First-principles data

DFT (PBEsol) run on trigonal Ru5Pt2Si2Ge2 in P3m1 finished: conventional cell volume = 160.5 Å³, number of atoms in the cell = 11
B3LYP run on orthorhombic La3NbO7 (lanthanum niobium oxide) in Cmcm finished: conventional cell volume (44 atoms) = 678.8 Å³
HSEsol run on RhSb3 in Im-3 finished: conventional cell volume = 773.4 Å³, number of formula units Z = 8
vdW-DF-cx run on rhombohedral intermetallic Ti2PtAl3 in R-3m finished: conventional cell volume (hexagonal axes) = 279.5 Å³, number of formula units Z = 3
rVV10 run on tetragonal LaRhAs (lanthanum rhodium arsenide) in I41md finished: conventional cell volume (Z = 4) = 275.1 Å³
r2SCAN meta-GGA run on tetragonal Sc3C4 (scandium carbide) in P4/mnc finished: conventional cell volume (Z = 10) = 846.3 Å³
DFT (PBEsol) run on orthorhombic ZnGa2S4 (zinc gallium sulfide) in Cccm finished: conventional cell volume (Z = 4) = 538.7 Å³, volume per atom = 19.24 Å³
r2SCAN meta-GGA run on hexagonal UAs (uranium arsenide) in P63/mmc finished: conventional cell volume = 127.4 Å³, number of atoms in the cell = 4
r²SCAN+rVV10 run on MgAl2S4 in C2/m finished: conventional cell volume = 251.9 Å³, number of atoms in the cell = 14, volume per atom = 17.99 Å³
r²SCAN+U+rVV10 run on tetragonal Ba4Ti2O7(O2) in P4/mmm finished: conventional cell volume (Z = 1) = 224.6 Å³
PET-MAD-S 1.6 (machine-learned potential) run on Cd3STeSe in Cm finished: conventional cell volume = 711.1 Å³, number of atoms in the cell = 24
r2SCAN meta-GGA run on orthorhombic Y3BiN2 (yttrium bismuth nitride) in Immm finished: conventional cell volume (12 atoms) = 245.6 Å³
DFT (PBEsol) run on cubic Co in Pm-3n finished: conventional cell volume (8 atoms) = 85.75 Å³
rSCAN run on wurtzite AlP finished: conventional cell volume = 81.99 Å³, number of atoms in the cell = 4
PET-OMAD-S+D3(BJ) (machine-learned potential) run on monoclinic In2Ga2TeSe2S in Pm finished: conventional cell volume (8 atoms) = 206.0 Å³
vdW-DF3-opt1 run on B1 AlN finished: conventional cell volume = 66.71 Å³, number of formula units Z = 4, volume per atom = 8.339 Å³